DFT results

hybrid DFT (HSE06) gives a chromium substitutional on molybdenum (Cr(Mo)) (site 2 of 2) in hexagonal Mo3VSe8 in P-6m2 (1 out of 9) (remark: doubtful) a net spin moment of the cell of 3 μB and a largest spin moment on one atom of 2.492 μB.